Simulation summary

1. RbSmO2 (R-3m), Mg on Sm's site: r2SCAN with HSE06 band edges (remark: further charges may be stable) no-phonon line energy for electron trapping by the defect in charge state 0 3.66 eV, relaxation energy E_rel (electron capture, initial charge 0) 1.08 eV, mean phonon energy ħω for electron capture at q = 0 38 meV, Huang–Rhys factor (lower bound) for electron capture in the 0 charge state 28.9, classical activation energy for non-radiative electron capture by a centre of charge 0 1.53 eV, photoluminescence peak energy for radiative recombination of a conduction-band electron with the defect in charge state 0 2.58 eV
2. cristobalite-like GeSe₂ (I-42d, no. 122), bromine incorporated on the selenium sublattice: r2SCAN+rVV10 with HSE06 band edges (remark: further charges may be stable) ZPL position for hole capture by a center of charge -1 1.32 eV, reorganisation energy λ for hole capture by a centre of charge -1 0.60 eV, mean phonon energy Eph for capture of a hole by the -1 charge state 15 meV, lower bound on the HR factor for hole capture at charge -1 38.9, classical hole capture barrier (q = -1) 0.21 eV, emission peak energy for radiative hole capture in charge state -1 0.72 eV
3. Cd3Se2S (Cc), V on Cd's site, site 4a at 0 0.08 0: r2SCAN+rVV10 with HSE06 band edges ZPL position for hole capture by a center of charge 0 1.49 eV, reorganisation energy λ for hole capture by a centre of charge 0 0.29 eV, mean phonon energy Eph for capture of a hole by the 0 charge state 27 meV, lower bound on the HR factor for hole capture at charge 0 10.7, classical hole capture barrier (q = 0) 1.25 eV, emission peak energy for radiative hole capture in charge state 0 1.20 eV
4. PbZrO₃ (Amm2, no. 38), oxygen vacancy, at (0.5, 0.23, 0.15) on a 4e lattice site: r2SCAN with HSE06 band edges (remark: further charges may be stable; By its imaginary polar vibration the perfect crystal would distort at 0 K, and these numbers are for the undistorted form) ZPL position for hole capture by a center of charge 0 2.74 eV, reorganisation energy λ for hole capture by a centre of charge 0 0.79 eV, mean phonon energy Eph for capture of a hole by the 0 charge state 36 meV, classical hole capture barrier (q = 0) 1.22 eV, emission peak energy for radiative hole capture in charge state 0 1.96 eV, emission linewidth at room temperature for hole capture by the 0 charge state 0.51 eV
5. Mg3MoN4 (Pmn21), Dy on Mg's site, site 2a at 0 0.16 0: r2SCAN with HSE06 band edges (remark: further charges may be stable) ZPL position for hole capture by a center of charge 0 3.14 eV, reorganisation energy λ for hole capture by a centre of charge 0 0.67 eV, mean phonon energy Eph for capture of a hole by the 0 charge state 83 meV, lower bound on the HR factor for hole capture at charge 0 8.1, classical hole capture barrier (q = 0) 2.28 eV, emission peak energy for radiative hole capture in charge state 0 2.47 eV
6. La₂WO₆ (Pmn2₁, no. 31), fluorine incorporated on the oxygen sublattice, Wyckoff site 2a, x = 0, y = 0.01, z = 0.54: r2SCAN with HSE06 band edges (remark: further charges may be stable) ZPL position for hole capture by a center of charge 0 3.52 eV, reorganisation energy λ for hole capture by a centre of charge 0 1.04 eV, mean phonon energy Eph for capture of a hole by the 0 charge state 73 meV, lower bound on the HR factor for hole capture at charge 0 14.2, classical hole capture barrier (q = 0) 1.49 eV, emission peak energy for radiative hole capture in charge state 0 2.48 eV
7. K₂Zr(BO₃)₂ (R-3m, no. 166), niobium incorporated on the zirconium sublattice: r2SCAN with HSE06 band edges ZPL position for hole capture by a center of charge 0 3.22 eV, reorganisation energy λ for hole capture by a centre of charge 0 0.94 eV, mean phonon energy Eph for capture of a hole by the 0 charge state 119 meV, lower bound on the HR factor for hole capture at charge 0 7.9, emission peak energy for radiative hole capture in charge state 0 2.27 eV
8. W₂O₃(PO₄)₂ (Pnma, no. 62), antimony incorporated on the tungsten sublattice, on the 4c site with fractional coordinates (0.2, 0.25, 0.6): r2SCAN with HSE06 band edges ZPL position for hole capture by a center of charge -1 2.74 eV, reorganisation energy λ for hole capture by a centre of charge -1 1.17 eV, mean phonon energy Eph for capture of a hole by the -1 charge state 81 meV, lower bound on the HR factor for hole capture at charge -1 14.4, classical hole capture barrier (q = -1) 0.52 eV, emission peak energy for radiative hole capture in charge state -1 1.57 eV
9. ordered In₀.₇₅Al₀.₂₅As (P-43m, no. 215), arsenic-on-aluminum antisite defect: DD-RSH-CAM no-phonon line energy for electron trapping by the defect in charge state +2 0.59 eV, relaxation energy E_rel (electron capture, initial charge +2) 0.18 eV, mean phonon energy ħω for electron capture at q = +2 24 meV, Huang–Rhys factor (lower bound) for electron capture in the +2 charge state 7.4, classical activation energy for non-radiative electron capture by a centre of charge +2 0.24 eV, photoluminescence peak energy for radiative recombination of a conduction-band electron with the defect in charge state +2 0.41 eV
10. rhombohedral BiI₃, iodine vacancy: r2SCAN+rVV10 with HSE06 band edges (remark: further charges may be stable) ZPL position for hole capture by a center of charge -1 1.57 eV, reorganisation energy λ for hole capture by a centre of charge -1 0.58 eV, mean phonon energy Eph for capture of a hole by the -1 charge state 9 meV, lower bound on the HR factor for hole capture at charge -1 66.5, classical hole capture barrier (q = -1) 0.42 eV, emission peak energy for radiative hole capture in charge state -1 0.99 eV
11. OsGa₃ (P4₂/mnm, no. 136), tin incorporated on the gallium sublattice, 8j, frac. coords. 0.35 0.35 0.27: r2SCAN with HSE06 band edges (remark: further charges may be stable) ZPL position for hole capture by a center of charge -1 0.85 eV, reorganisation energy λ for hole capture by a centre of charge -1 0.34 eV, mean phonon energy Eph for capture of a hole by the -1 charge state 17 meV, lower bound on the HR factor for hole capture at charge -1 20.6, classical hole capture barrier (q = -1) 0.19 eV, emission peak energy for radiative hole capture in charge state -1 0.51 eV
12. rutile SnO2 (P42/mnm), Cd on Sn's site: HSE06 (remark: further charges may be stable) no-phonon line energy for electron trapping by the defect in charge state -1 1.53 eV, relaxation energy E_rel (electron capture, initial charge -1) 0.62 eV, mean phonon energy ħω for electron capture at q = -1 69 meV, Huang–Rhys factor (lower bound) for electron capture in the -1 charge state 9.0, classical activation energy for non-radiative electron capture by a centre of charge -1 0.33 eV, photoluminescence peak energy for radiative recombination of a conduction-band electron with the defect in charge state -1 0.90 eV
13. Na₂UF₈ (I4/mmm, no. 139), samarium incorporated on the sodium sublattice: r2SCAN with HSE06 band edges (remark: further charges may be stable) ZPL position for hole capture by a center of charge +1 2.96 eV, reorganisation energy λ for hole capture by a centre of charge +1 0.55 eV, mean phonon energy Eph for capture of a hole by the +1 charge state 66 meV, lower bound on the HR factor for hole capture at charge +1 8.2, classical hole capture barrier (q = +1) 2.67 eV, emission peak energy for radiative hole capture in charge state +1 2.42 eV
14. InAsSe₃ (Cmc2₁, no. 36), tin incorporated on the indium sublattice: r2SCAN+rVV10 with HSE06 band edges (remark: further charges may be stable) ZPL position for hole capture by a center of charge -1 0.80 eV, reorganisation energy λ for hole capture by a centre of charge -1 0.26 eV, mean phonon energy Eph for capture of a hole by the -1 charge state 17 meV, lower bound on the HR factor for hole capture at charge -1 15.7, classical hole capture barrier (q = -1) 0.27 eV, emission peak energy for radiative hole capture in charge state -1 0.53 eV
15. C₉H₁₀N₄S₂ (P-1, no. 2), oxygen incorporated on the nitrogen sublattice, Wyckoff 2i, at 0.39 0.29 0.87 in direct coordinates: r2SCAN+rVV10 with HSE06 band edges (remark: further charges may be stable) no-phonon line energy for electron trapping by the defect in charge state +1 2.18 eV, relaxation energy E_rel (electron capture, initial charge +1) 0.82 eV, mean phonon energy ħω for electron capture at q = +1 64 meV, classical activation energy for non-radiative electron capture by a centre of charge +1 0.57 eV, photoluminescence peak energy for radiative recombination of a conduction-band electron with the defect in charge state +1 1.36 eV, full width at half maximum of the emission band at room temperature for electron capture at charge +1 0.59 eV
16. Al₁₁O₁₅N (P1, no. 1), nitrogen-on-oxygen antisite defect, Wyckoff site 1a, x = 0.78, y = 0.74, z = 0.99: r2SCAN with HSE06 band edges no-phonon line energy for electron trapping by the defect in charge state 0 4.44 eV, relaxation energy E_rel (electron capture, initial charge 0) 1.27 eV, mean phonon energy ħω for electron capture at q = 0 82 meV, Huang–Rhys factor (lower bound) for electron capture in the 0 charge state 15.5, classical activation energy for non-radiative electron capture by a centre of charge 0 1.97 eV, photoluminescence peak energy for radiative recombination of a conduction-band electron with the defect in charge state 0 3.17 eV